Calculated properties

We ran MACE-MPA-0+D3(BJ) (machine-learned potential) on AlInSi2S6 (space group P312) and found that its volume of the conventional unit cell is 203.7 Å³ and its number of formula units Z is 1.
When Mg3Cd3SeSTe4 (space group Cm) is calculated with r²SCAN, the unit cell volume is 747.8 Å³ and the number of atoms in the cell is 24.
When MgCdSeS (space group Pc) is calculated with optPBE-vdW, the volume of the conventional unit cell is 205.3 Å³ and the number of atoms in the cell is 8.
We ran r²SCAN on LuPuO4 (space group P4/mmm) and found that its volume of the conventional unit cell is 72.90 Å³ and its number of atoms in the cell is 6.
When TlSnSbO6 (space group P-421m) is calculated with r2SCAN+rVV10, the volume of the conventional unit cell (18 atoms) is 226.4 Å³.
When Ag2PdSn (space group P-6m2) is calculated with r²SCAN, the conventional cell volume is 75.45 Å³ and the number of atoms in the cell is 4.
When Ti2Co3Al3 (space group R3m) is calculated with GGA-PBEsol, the unit cell volume (hexagonal axes, 24 atoms) is 332.4 Å³.
We ran r2SCAN+rVV10 on Bi6TeO12 (space group R-3) and found that its unit cell volume (hexagonal axes) is 874.4 Å³ and its number of atoms in the cell is 57.
We ran rev-vdW-DF2 on B3N2Sb (space group R32) and found that its volume of the unit cell (hexagonal axes, Z = 6) is 526.1 Å³.
We ran r2SCAN+D3(BJ) on AgAuSnTiTe4 (space group C2) and found that its conventional cell volume is 517.6 Å³, its number of atoms in the cell is 16 and its volume per atom is 32.35 Å³.
We ran r²SCAN on In2AlGaN3As (space group Cm) and found that its unit cell volume (Z = 2) is 252.3 Å³.
When Pb6SSe5 (space group C2/m) is calculated with GGA-PBE, the conventional cell volume (24 atoms) is 709.6 Å³ and the volume per atom is 29.57 Å³.
When Zr2N2Se (space group P-3m1) is calculated with HSE06+D3, the unit cell volume (Z = 1) is 73.35 Å³.
When Ba4CuAu (space group P21/c) is calculated with r²SCAN, the conventional cell volume is 583.7 Å³, the number of atoms in the cell is 12 and the volume per atom is 48.64 Å³.
When ZrMoGe (space group I4/mmm) is calculated with GGA-PBEsol, the unit cell volume is 207.6 Å³ and the number of atoms in the cell is 12.
We ran GGA-PBEsol on TaVFe (space group Imma) and found that its unit cell volume (12 atoms) is 160.9 Å³.
When D019 Fe3Ga is calculated with r²SCAN, the unit-cell volume (Z = 2) is 97.38 Å³ and the volume per atom is 12.17 Å³.
We ran GGA-PBE on MnSnN2 (space group C2/m) and found that its unit cell volume is 95.23 Å³ and its number of atoms in the cell is 8.
We ran Stillinger-Weber (force field) on Cd2Zn2SSe3 (space group R3m) and found that its unit cell volume (hexagonal axes, 24 atoms) is 584.0 Å³.
When Cu2SeI (space group R3m) is calculated with rev-vdW-DF2, the cell volume (hexagonal axes, 12 atoms) is 285.0 Å³.
When Co2Pd8Pt (space group C2/m) is calculated with r²SCAN, the cell volume V (Z = 2) is 317.7 Å³.
We ran HSE on Heusler Co2FeSn (space group Fm-3m) and found that its unit-cell volume is 214.4 Å³ and its number of formula units Z is 4.
When Zr3Pt3Sb4 (space group I-43d) is calculated with GGA-PBE, the volume of the conventional unit cell is 852.8 Å³, the number of atoms in the cell is 40 and the volume per atom is 21.32 Å³.
When TiSiO4 (titanium orthosilicate) (space group P63mc) is calculated with GAM, the volume of the conventional unit cell (12 atoms) is 246.8 Å³ and the volume per atom is 20.56 Å³.
When CSi4 (space group I41/amd) is calculated with HSE, the volume of the unit cell (Z = 4) is 313.8 Å³.
When AgCu3In2 (space group Amm2) is calculated with MACE-MPA-0 (machine-learned potential), the volume of the conventional unit cell (12 atoms) is 197.2 Å³.
When MgGaAlS3Te (space group P1) is calculated with GGA-PBEsol, the unit cell volume (7 atoms) is 169.8 Å³ and the volume per atom is 24.25 Å³.
We ran r²SCAN on TlYbSe2 (space group P63/mmc) and found that its cell volume is 224.7 Å³ and its number of formula units Z is 2.
We ran mBEEF on MgZn5 (space group P-6m2) and found that its cell volume V is 94.91 Å³, its number of atoms in the cell is 6 and its volume per atom is 15.82 Å³.
We ran GGA-PBEsol on CSi3 (space group P-4m2) and found that its unit cell volume (Z = 1) is 58.18 Å³ and its volume per atom is 14.55 Å³.
When Hf2ZrN4 (space group Cmcm) is calculated with HSE, the cell volume (Z = 4) is 333.8 Å³ and the volume per atom is 11.92 Å³.
When stannite Ag2ZnGeSe4 is calculated with HSE12s, the unit-cell volume (16 atoms) is 402.5 Å³.